r2SCAN run on Pd2PuSi2 [I4/mmm] finished: average Pu Bader charge = 1.49 e, average Pd Bader charge = -0.74 e, average Si Bader charge = -0.01 e